{"compound": "Y3NiZn3", "space_group": "Imm2, no. 44", "method": "DFT (r2SCAN)", "minimum nickel–zinc bond distance d_min [Å]": 2.40, "minimum Zn–Zn interatomic distance [Å]": 2.58, "minimum yttrium–nickel bond distance d_min [Å]": 2.77, "minimum yttrium–zinc bond distance d_min [Å]": 2.98}